## Ca$_3$RhGa$_3$Ge$_2$ (P$\bar{6}$2m)
r²SCAN results
conventional cell volume (Z = 1): 180.0 Å³

## VNbS$_4$ (Pmma)
GGA-PBE results
unit-cell volume (12 atoms): 334.8 Å³

## ordered Hg$_{0.5}$Zn$_{0.5}$S$_{0.875}$Se$_{0.125}$ (P3m1)
GGA-PBE results
volume of the unit cell: 381.4 Å³
number of atoms in the cell: 16

## metatelluric acid (H$_2$TeO$_4$) (P2$_1$/c)
r2SCAN+rVV10 results
unit cell volume (Z = 2): 129.6 Å³

## Ta$_2$Nb$_5$ (I4/mmm)
r²SCAN results
cell volume: 252.3 Å³
number of atoms in the cell: 14

## NbSiC$_2$ (R3m)
PET-MAD-S 1.6 (machine-learned potential) results
cell volume V (hexagonal axes): 146.3 Å³
number of atoms in the cell: 12
volume per atom: 12.19 Å³

## lithium orthovanadate (Li$_3$VO$_4$) (Pmn2$_1$)
r²SCAN results
cell volume V: 168.2 Å³
number of formula units Z: 2

## MgSn$_2$ (R$\bar{3}$m)
GGA-PBEsol results
cell volume (hexagonal axes): 243.3 Å³
number of formula units Z: 3

## tin nitride (Sn$_3$N$_4$) (I$\bar{4}$3d)
MACE-MPA-0 (machine-learned potential) results
unit-cell volume (Z = 4): 433.8 Å³

## CdIn2GeN4 (I-42m)
rSCAN results
unit-cell volume: 229.2 Å³
number of formula units Z: 2

## CsRe2P2 (I4/mmm)
r2SCAN+rVV10 results
cell volume V (Z = 2): 221.8 Å³
volume per atom: 22.18 Å³

## Zr$_4$AuCu (Cmmm)
GGA-PBEsol results
volume of the unit cell: 236.5 Å³
number of atoms in the cell: 12

## tantalum pentoxide (Ta$_2$O$_5$) (Pmmn)
SevenNet-0+D3(BJ) (machine-learned potential) results
remark: doubtful
unit cell volume (Z = 2): 196.1 Å³

## InGa5B2Sb8 (R3m)
r²SCAN results
unit cell volume (hexagonal axes): 1292 Å³
number of formula units Z: 3

## Cs$_4$Au$_2$PBi (Amm2)
PET-MAD-S 1.6 (machine-learned potential) results
unit-cell volume: 633.0 Å³
number of formula units Z: 2

## Mg8S4Te3Se (P3m1)
PET-OMat-S (machine-learned potential) results
volume of the unit cell: 439.1 Å³
number of formula units Z: 1

## Hf2TiN3 (P63mc)
r²SCAN results
volume of the conventional unit cell (12 atoms): 131.2 Å³

## tin triphosphide (SnP$_3$) (R$\bar{3}$m)
PET-OMat-S (machine-learned potential) results
conventional cell volume (hexagonal axes, Z = 6): 514.8 Å³

## ordered Hg$_{0.8}$Zn$_{0.2}$Se (R3m)
GGA-PBE results
cell volume (hexagonal axes): 886.3 Å³
number of atoms in the cell: 30
volume per atom: 29.54 Å³

## CdZn$_2$BiSb (P$\bar{3}$m1)
GGA-PBEsol results
unit cell volume (Z = 2): 241.6 Å³

## NaWN$_2$ (P6$_3$/mmc)
rev-vdW-DF2 results
volume of the conventional unit cell: 88.32 Å³
number of formula units Z: 2

## Hf$_3$Re$_2$Si$_3$C (P6$_3$/mcm)
r²SCAN results
cell volume V: 261.4 Å³
number of formula units Z: 2

## Fr$_2$OsO$_2$F$_4$ (C2/m)
r²SCAN results
cell volume: 359.5 Å³
number of atoms in the cell: 18

## Y$_4$SeO$_2$ (R$\bar{3}$m)
PET-OMat-S (machine-learned potential) results
cell volume V (hexagonal axes): 414.2 Å³
number of formula units Z: 3

## Rb$_2$Po$_2$O$_5$ (Pba2)
PBE0 results
unit cell volume (18 atoms): 353.7 Å³
volume per atom: 19.65 Å³

## FeNiB (Ima2)
MACE-MPA-0 (machine-learned potential) results
conventional cell volume (Z = 4): 107.1 Å³
volume per atom: 8.924 Å³

## ordered Ba$_{0.5}$Sr$_{0.5}$F$_2$ (R$\bar{3}$m)
PET-MAD-S 1.6 (machine-learned potential) results
unit cell volume (hexagonal axes, 18 atoms): 323.7 Å³

## CdMn$_2$SnO$_6$ (R3)
GGA-PBEsol results
cell volume (hexagonal axes): 336.1 Å³
number of formula units Z: 3
volume per atom: 11.20 Å³

## Fe2O(SO4)2 (C2/m)
r2SCAN+U results
unit-cell volume: 621.4 Å³
number of formula units Z: 4
volume per atom: 11.95 Å³

## full-Heusler Co$_2$FeGa
HSE results
cell volume V (Z = 4): 191.5 Å³

## iron phosphate (FePO$_4$) (Pc)
r2SCAN+U results
unit-cell volume (Z = 2): 193.8 Å³

## Al3SbO7 (R3m)
HSE results
unit cell volume (hexagonal axes): 372.2 Å³
number of formula units Z: 3